DFT results

Compound  Symmetry  System  Theory  Surface ionization energy [eV]
MnC2O4·2H2O  C2/c  (20-1) slab, MnC2O4-terminated, with 2 H beneath, from the bulk band edges  hybrid DFT (HSE06)  6.34
Rb4Fe2S5  P-1  (01-1) surface, ending in Rb over 2 Rb, from the bulk band edges  r2SCAN+rVV10  3.63
SSe5Sr6  C2/m  (131) slab, SSe5Sr6-terminated, with SSe5Sr6 beneath, from the bulk band edges  r2SCAN+rVV10  4.79
Cu2MgS3SeSi  Cm  (111) slab, Cu-terminated, with S beneath, from the bulk band edges  DFT (r2SCAN)  5.31
CdHg2S3  I-4m2  (100) slab, 6.2 Å thick film  hybrid DFT (HSE06)  6.13
C10H18O4Sn2  P-1  (100) slab, terminated by H (out of H3C2O2), with H2C (out of H3C), H, C, Sn, 2 H, H (out of H3C), H4O, C, H3C, H2C2O2 (out of H3C2O2) and C beneath, from the bulk band edges  hybrid DFT (HSE06)  5.88
K4ThMo4O16  I41/a  (001) surface, ending in 2 O over 2 O and 4 O, from the bulk band edges  DFT (r2SCAN)  7.66
Gd2Mo4O15  P-1  (1-10) slab, O-terminated, with Gd and O beneath, from the bulk band edges  hybrid DFT (HSE06)  7.72